Simulation summary

Compound; Space group; Method; Calculated non-polar reference's band gap [eV]
V₂Zn₄O₉; No. 4; r2SCAN; 2.72